Simulation summary

When F4 Ga1 Hg1 (P-1) is calculated with DFT (r2SCAN), the density is 6.28 g/cm3 and the cohesive energy (E<sub>coh</sub>) is 3.49 eV per atom.
When HfTaPb5Te (P4/nmm) is calculated with r²SCAN+rVV10, the density is 11.40 g/cm3, the formation energy ΔE<sub>cp</sub> relative to the most competing phases is 127 meV/atom, the cohesive energy (E<sub>coh</sub>) is 4.21 eV per atom and the DOS(E<sub>F</sub>) is 0.51 per eV per atom.